DFT results

Task: estimate the HISS result for AgInSn2 [P4/mmm].
Answer: conventional cell volume (Z = 1) 97.93 Å³ and volume per atom 24.48 Å³

Q: What does DFT-r2SCAN give for orthorhombic WNa$_{4}$Se$_{4}$S [P2$_{1}$2$_{1}$2$_{1}$]?
A: The unit cell volume is 1089 Å³, the number of formula units Z is 4 and the volume per atom is 27.22 Å³.

Task: estimate the DFT-r2SCAN result for tetragonal Sn$_{2}$BeMgP$_{4}$ [I$\bar{4}$].
Answer: volume of the unit cell (Z = 2) 356.7 Å³

Q: What does DFT-r2SCAN give for orthorhombic SnZnK$_{7}$Rb [Ama2]?
A: The cell volume V is 2412 Å³ and the number of formula units Z is 4.

Q: What does DFT-r2SCAN give for Ba5Ga5Cd [P-6m2]?
A: The unit-cell volume (Z = 1) is 349.9 Å³.

Q: What does MACE-MPA-0 (machine-learned potential) give for tetragonal Ag$_{8}$ScHf [P4/m]?
A: The unit cell volume is 182.6 Å³ and the number of atoms in the cell is 10.

Q: What does DFT-r2SCAN give for tetragonal In$_{2}$ZnPd$_{2}$Mg$_{5}$ [P4/mbm]?
A: The conventional cell volume is 390.6 Å³ and the number of atoms in the cell is 20.

Q: What does r2SCAN-L give for hexagonal FeNi$_{3}$ [P6$_{3}$/mmc]?
A: The unit cell volume (Z = 2) is 87.52 Å³.

Task: estimate the r2SCAN+rVV10 result for orthorhombic IrSr [Cmcm].
Answer: cell volume 219.9 Å³ and number of formula units Z 4

Q: What does PET-OMat-S (machine-learned potential) give for CdHgZn3S5 [R3m]?
A: The volume of the conventional unit cell (hexagonal axes) is 678.7 Å³ and the number of formula units Z is 3.

Task: estimate the DFT (LDA) result for monoclinic C$_{3}$Si$_{3}$N$_{8}$ [Pm].
Answer: conventional cell volume (Z = 1) 113.1 Å³

Task: estimate the DFT-PBEsol result for body-centered cubic tantalum.
Answer: unit cell volume (2 atoms) 35.40 Å³

Task: estimate the DFT-PBEsol result for Hf3Ru2Cu [P4/mmm].
Answer: cell volume V 99.01 Å³, number of formula units Z 1 and volume per atom 16.50 Å³

Q: What does DFT-PBE give for hexagonal close-packed zinc?
A: The unit-cell volume (2 atoms) is 29.70 Å³ and the volume per atom is 14.85 Å³.

Q: What does DFT-PBEsol give for monoclinic ZnBe$_{2}$Se$_{3}$ [Cc]?
A: The unit-cell volume is 446.7 Å³, the number of atoms in the cell is 24 and the volume per atom is 18.61 Å³.

Task: estimate the r2SCAN+U result for orthorhombic MnZnO$_{2}$ [Pna2$_{1}$].
Answer: unit cell volume 201.1 Å³, number of formula units Z 4 and volume per atom 12.57 Å³